formula	symmetry	functional	remark	calculated energy gap [eV]
C7H10Se5	P1	B3LYP	-	2.8
K2Al2O7H6	Aea2	DFT-HSE06	-	6.4
K2TlMnBr6	P-1	DFT-HSE06	-	0.6
In5As3Se3	Pmm2	r²SCAN+rVV10	-	0.4
AuCuRu4Sc6	I4/mmm	LAK	-	0.0
AuAg2Mg	F-43m	DFT-r2SCAN	-	0.0
Cu2InSeS2	Cc	DFT-HSE06	-	0.0
Sn2GeSi2	R-3m	DFT-HSE06	doubtful	0.3